Simulation summary

We ran r²SCAN on HfFe<sub>4</sub>P<sub>12</sub> (space group Im-3) and found that its net magnetic moment μ is 0.00 μB per atom.
We ran HSE on C<sub>i</sub> in glassy O-Al-Hf (25 at.% Al and 12.5 at.% Hf, balance O) (remark: this method missed its lab check; a learned potential made the glass; only 3 of 6 sites gave a value) and found that its std. dev. over sites, vertical level vs. VBM, +2 → +3 is 0.34 eV.